According to HSE, Cu<sub>3</sub>TaTe<sub>2</sub>Se<sub>2</sub> [Cmm2] has a net magnetic moment of 0.00 μB/formula unit.